Calculated properties

[hybrid DFT (HSE06)] K2HgAuCl6 (C2/m): theoretical smallest direct gap = 1.56 eV, theoretical Eg (with SOC) = 1.51 eV
[hybrid DFT (HSE06)] LiGaThCl6 (P-31c): theoretical smallest direct gap = 4.69 eV, theoretical Eg (with SOC) = 4.45 eV, theoretical spin-orbit-corrected direct band-gap energy = 4.66 eV
[B3LYP] zirconium triselenide (P2_1/m), structure relaxed with r2SCAN+rVV10: theoretical smallest direct gap = 1.79 eV
[hybrid DFT (HSE06)] RbCoF4 (P-1): theoretical smallest direct gap = 4.14 eV
[hybrid DFT (HSE06)] Li3In3CrCl8 (C2/m): theoretical smallest direct gap = 1.60 eV
[hybrid DFT (HSE06)] magnesium metavanadate (C2/c): theoretical smallest direct gap = 4.49 eV, theoretical Eg (with SOC) = 4.44 eV
[r²SCAN+rVV10] PbFCl-type strontium fluoride iodide: theoretical smallest direct gap = 4.96 eV, theoretical Eg (with SOC) = 4.63 eV
[DFT (r2SCAN)] BeGa2S4 (I-4): theoretical smallest direct gap = 3.26 eV
[hybrid DFT (HSE06)] Rb2NaYbBr6 (Fm-3m): theoretical smallest direct gap = 2.64 eV
[hybrid DFT (HSE06)] Li3CeY2Te6 (C2/m): theoretical smallest direct gap = 2.21 eV
[hybrid DFT (HSE06)] LiZn2InO4 (R-3m): theoretical smallest direct gap = 2.95 eV
[hybrid DFT (HSE06)] RbKAs2S4 (C2): theoretical smallest direct gap = 2.71 eV, theoretical Eg (with SOC) = 2.62 eV
[hybrid DFT (HSE06)] Al2Si2O5(OH)4 (Cc): theoretical smallest direct gap = 7.28 eV, theoretical Eg (with SOC) = 7.17 eV
[hybrid DFT (HSE06)] YbTcSi2O7 (C2): theoretical smallest direct gap = 1.06 eV
[r²SCAN+rVV10] K2NaSbSe4 (I-42m): theoretical smallest direct gap = 1.66 eV, theoretical Eg (with SOC) = 1.61 eV
[hybrid DFT (HSE06)] Tm2YIn3Te6 (C2/m) (remark: 4f levels left out): theoretical smallest direct gap = 0.83 eV